Simulation summary

| Crystal | Space group | Theory | Result |
|---|---|---|---|
| Ba3Sn11 | #71 | r2SCAN | mean Bader charge (Ba) 1.26 e; mean Bader charge (Sn) -0.34 e |
| Ti2MnRh3 | #65 | r2SCAN | mean Bader charge (Ti) 1.51 e; mean Bader charge (Mn) 0.69 e; mean Bader charge (Rh) -1.23 e |
| Y12Co6Ag | #204 | r2SCAN | mean Bader charge (Y) 1.22 e; mean Bader charge (Co) -1.84 e; mean Bader charge (Ag) -2.13 e |
| BaIn | #51 | r2SCAN | mean Bader charge (Ba) 1.08 e; mean Bader charge (In) -1.08 e |
| YRhAg2 | #123 | r2SCAN | mean Bader charge (Y) 1.68 e; mean Bader charge (Rh) -0.89 e; mean Bader charge (Ag) -0.39 e |
| Mg2Ti7O15 | #11 | r2SCAN+U | mean Bader charge (Mg) 1.77 e; mean Bader charge (Ti) 2.30 e; mean Bader charge (O) -1.31 e |
| Cs2Al2O(PO4)2 | #2 | r2SCAN | mean Bader charge (Cs) 0.91 e; mean Bader charge (Al) 2.59 e; mean Bader charge (P) 3.89 e; mean Bader charge (O) -1.64 e |
| C14 Laves phase YbCd2 | - | r2SCAN | mean Bader charge (Yb) 1.23 e; mean Bader charge (Cd) -0.62 e |
| SrAg2In | #194 | r2SCAN | mean Bader charge (Sr) 1.41 e; mean Bader charge (Ag) -0.66 e; mean Bader charge (In) -0.09 e |
| Ta5W3 | P4/mmm | r2SCAN | mean Bader charge (Ta) 0.46 e; mean Bader charge (W) -0.76 e |
| Zr4Ni3As8 | #115 | r2SCAN | mean Bader charge (Zr) 1.69 e; mean Bader charge (Ni) -0.16 e; mean Bader charge (As) -0.78 e |
| BaTcO4 | I41/a | r2SCAN | mean Bader charge (Ba) 1.69 e; mean Bader charge (Tc) 2.41 e; mean Bader charge (O) -1.02 e |
| YAsTe | #62 | r2SCAN+rVV10 | mean Bader charge (Y) 1.79 e; mean Bader charge (As) -0.66 e; mean Bader charge (Te) -1.12 e |
| Sc5Sb4S | #139 | r2SCAN | mean Bader charge (Sc) 1.59 e; mean Bader charge (Sb) -1.60 e; mean Bader charge (S) -1.55 e |
| Zr3RhAl3 | #63 | r2SCAN | mean Bader charge (Zr) 1.17 e; mean Bader charge (Rh) -2.77 e; mean Bader charge (Al) -0.25 e |
| NiAu2Sn4 | #166 | r2SCAN | mean Bader charge (Ni) -0.23 e; mean Bader charge (Au) -0.88 e; mean Bader charge (Sn) 0.50 e |